## cubic CrO₆SbSr₂
r²SCAN+rVV10 results
enthalpy of formation: -2.6 eV/atom

## Mn₇O₁₂Po (space group Pmm2, No. 25)
r2SCAN results
largest local moment: 3.87 μ_B
spontaneous magnetization: 1.59 T
abs(P(E_F)): 100 %

## sodium manganese trichloride (NaMnCl₃) (space group R3c, No. 161)
r²SCAN+U+rVV10 results
net magnetic moment μ: 0.0 μ_B/atom

## C₂Mn₃N₄O (space group R3̄m, No. 166)
r2SCAN results
density ρ: 3.91 g/cc
energy relative to the most stable decomposition products: 26 meV per atom
cohesion energy: 5.31 eV/atom